NaLaZr2O6 (#15) by MACE-MPA-0 (machine-learned potential) → bulk modulus 61 GPa
LiCm2IrO6 (#14), 193Ir nuclear gamma resonance (NGR) spectrum by DFT (r2SCAN) → isomer shift against Ir metal (Ir) -0.13 mm/s
NaPuW2O8 (I-4) by r2SCAN shifted to the HSE06 gap → onset of direct absorption at 1 per μm 3.15 eV, theoretical onset above band gap 0.10 eV, onset of direct absorption at 10 per μm 4.37 eV, direct absorption at 589 nm 0.00 per μm, efficiency of an ideal solar cell 0.5 μm thick by direct absorption 2.5 %
Ag4Bi2O5 (#52) by DFT (r2SCAN) → shear modulus 18 GPa, Young's modulus 48 GPa
Sc2SeS (P63/mmc) by hybrid DFT (HSE06) → theoretical band gap 0.0 eV
MgMnF6 (#148) by r2SCAN+U (remark: without LO-TO splitting) → highest zone-center phonon 649 cm⁻¹
CrB-type ZrPt by DFT (r2SCAN) → interband ε2 (0.5 eV) 55, interband ε2 (0.75 eV) 54, interband ε2 (1 eV) 43, interband ε2 (1.25 eV) 30, interband ε2 (1.5 eV) 24, interband ε2 (2 eV) 16
YVNi2Sn2 (#31) by DFT (r2SCAN) → volume 19 Å³ per atom